Task: estimate the r²SCAN and r²SCAN+rVV10 result for In2Te2S [Imm2].
Answer: largest electro-optic tensor element r_ij 12.4 pm/V, maximum electro-optic figure of merit n³r 257 pm/V and maximum n³r/ε with ε along the applied field 17.7 pm/V

Task: estimate the r²SCAN shifted to the HSE06 gap result for Na5PaS5 [C2/m].
Answer: real part of the refractive index at 589 nm with the electric field 9° off the a axis 2.16, refractive index at 589 nm for light polarized nearly perpendicular to the ab plane 2.18 and refractive index at 589 nm for light polarized along b 2.20

Q: What does DFT (r2SCAN) give for Ag3SbS2Te2 [C2]?
A: The theoretical minimum vertical band gap is 0.269 eV.

Q: What does DFT-PBEsol give for ScInO3 [Pmn21] (remark: doubtful)?
A: The hole effective mass m_h* harmonically averaged over directions is 2.575 m₀.

Task: estimate the DFT (r2SCAN) result for Cs2LiVO4 [Cmc21] (remark: without LO-TO splitting).
Answer: highest-frequency Γ mode without LO–TO splitting 873 cm-1

Task: estimate the MACE-MPA-0 (machine-learned potential) result for La3FeBi [R3m].
Answer: lowest zone-center optical phonon frequency (negative if imaginary) 38.48 cm-1

Task: estimate the DFT (r2SCAN) result for RaCa2(CO3)2F2 [Cmcm].
Answer: E_hull 0.0 meV atom⁻¹, cohesive energy E_c 5.90 eV atom⁻¹, density ρ 4.35 g cm⁻³ and ΔH_f (incl. SOC) -2.843 eV atom⁻¹

Task: estimate the r²SCAN+rVV10 with HSE06 band edges result for P-site N in SrPTe3 [P21/c] (in the growth that favours it most).
Answer: energy of defect formation with the Fermi level at the gap centre 2.84 eV